trigonal HfTa2C2Si (space group P3m1); PET-OMat-S (machine-learned potential); volume of the conventional unit cell (6 atoms): 81.79 Å³; volume per atom: 13.63 Å³